Simulation summary

crystal	symmetry	functional	Vzz(Ca) [×10²¹ V/m²]
intermetallic CaMg5	F-43m	r2SCAN	0.00